With r2SCAN meta-GGA, we obtain for the (0001) surface of SrRu3O12 (space group R3c) (ending in Sr over 3 O) a work function of 5.0 eV.
Calculations on the (112) surface of CaPdAgGe2 (space group I-4m2) (ending in Ge over CaPdAg) with r2SCAN meta-GGA yield a work function of 4.2 eV.
Calculations on the (010) surface of Cu2O3 (space group Fdd2) (8.9 Å film) with GGA-PBEsol yield a work function of 6.7 eV.
Calculations on a (112̄0)-oriented Al₉BaFe₂ surface (space group P6/mmm) (top layer a half layer of Al, then 2 Al and BaFe₂Al₃) with r2SCAN meta-GGA yield a work function of 3.9 eV.
With r2SCAN+rVV10, we obtain for a (101̄0)-oriented CGa₂Ta₂ surface (space group P6₃/mmc) a work function of 4.2 eV.
With r2SCAN meta-GGA, we obtain for a (111)-oriented Co₁₃Ga₃ surface (space group Amm2) (top layer Co₆Ga₂, then Co₇Ga) a work function of 4.8 eV.
Calculations on a slab cut parallel to the (100) plane of AlMo (approx. thickness 8 Å, Pt instead of the outermost Al) with vdW-DF-cx yield a work function of 3.9 eV.
Calculations on a (101)-oriented In₃Zr surface (space group I4/mmm) (top layer a half layer of In, then In and Zr) with r2SCAN meta-GGA yield a work function of 4.2 eV.